[r²SCAN] Eu3Rh (Pnma): total magnetic moment = 22.0 μB per formula unit
[r²SCAN] V3Cr3As2 (No. 155): net magnetic moment = 1.0 μB/formula unit
[r²SCAN] Ti4Hg2TlC3 (No. 160): net moment per formula unit = 0.00 μB
[r²SCAN+D4] WAl4 (No. 8): total magnetic moment = 0.00 μB/formula unit
[LDA] URhGa (P-62m) (remark: other calculations of this phase find no net moment): total magnetic moment per formula unit = 1.56 μB
[optB86b-vdW] GeSiSe3 (C2/m): total moment μ_tot = 0.00 μB per formula unit
[r²SCAN] cubic cesium lead trifluoride (No. 221): net magnetic moment = 0.00 μB per formula unit
[r²SCAN] LiCoBeAl (P4mm): net moment per formula unit = 0.00 μB
[r²SCANh] SrPd3O6 (Cmmm): magnetic moment = 0.00 μB/formula unit
[r²SCAN+U] Ba2FeCrO5 (No. 46): magnetic moment = 0.00 μB per formula unit
[r²SCAN] GdY2Pd3In3 (No. 38): magnetic moment = 7.59 μB/formula unit
[r²SCAN] Tm5AuN3 (No. 123) (remark: 4f moments left out): net magnetic moment = 0.00 μB per formula unit